Within r2SCAN, Ni₂Rh (Cmcm, #63) is found to have a unit cell volume (Z = 4) of 142.3 Å³ and a volume per atom of 11.86 Å³.

Cs₂MoTcCl₉ (R3m, #160) was studied in r2SCAN+U, where its unit cell volume (hexagonal axes, 39 atoms) equals 1243 Å³ and its volume per atom equals 31.87 Å³.

Within r2SCAN+rVV10, Ho2(SO4)3 (Pbcn) is found to have a unit cell volume (68 atoms) of 1064 Å³ and a volume per atom of 15.65 Å³.

CsLaS2 (R-3m) was studied in MACE-MPA-0 (machine-learned potential), where its unit cell volume (hexagonal axes) equals 397.9 Å³ and its number of atoms in the cell equals 12.